Computed values

With MACE-MPA-0 (machine-learned potential), we obtain for Ta2MoCN2 (Pm, monoclinic) (remark: doubtful: it relaxed to a cell whose proportions differ from the given one's by over 8%) a unit cell volume of 67.26 Å³ and a number of atoms in the cell of 6.

Calculations on PdSiGe2P2 (P1) with BEEF-vdW yield a unit cell volume of 226.8 Å³ and a number of atoms in the cell of 12.

With LDA, we obtain for NaLiTe (P4/nmm) a unit cell volume of 139.6 Å³, a number of formula units Z of 2 and a volume per atom of 23.27 Å³.

Calculations on Li2Al2GeTe6 (I-42d, tetragonal) with r2SCAN+rVV10 yield a unit cell volume (Z = 4) of 1339 Å³ and a volume per atom of 30.44 Å³.

Calculations on Mg2Ge2PSb3 (C2, monoclinic) with r2SCAN yield a unit cell volume of 459.9 Å³, a number of atoms in the cell of 16 and a volume per atom of 28.74 Å³.

Calculations on the sodium silver selenide NaAgSe (F-43m, cubic) with r2SCAN yield a unit cell volume of 274.4 Å³ and a number of atoms in the cell of 12.

With PBEsol, we obtain for lutetium (P6_3/mmc, hexagonal) a unit cell volume (2 atoms) of 55.01 Å³.

With r2SCAN+rVV10, we obtain for the barium silver gold phosphide Ba2AgAuP2 (P-6m2, hexagonal) a unit cell volume of 153.2 Å³ and a number of atoms in the cell of 6.

Calculations on KBePaS4 (P21/m) with r2SCAN yield a unit cell volume of 321.4 Å³ and a number of atoms in the cell of 14.

Calculations on 1T-Lu2CCl2 with r2SCAN+D4 yield a unit cell volume of 102.0 Å³ and a number of atoms in the cell of 5.

With r2SCAN+rVV10, we obtain for TiNb2SnH2 (Ama2) a unit cell volume (24 atoms) of 309.8 Å³.

With r2SCAN+rVV10, we obtain for In2(C2O4)3·6H2O (P2_1/c, monoclinic) a unit cell volume (Z = 2) of 717.4 Å³.